Formula  Symmetry  Method  Net moment [μB per atom]
CoVAs  Pnma  r2SCAN meta-GGA  0.00
NaGe₂VO₆  C2/c  r²SCAN+U  0.00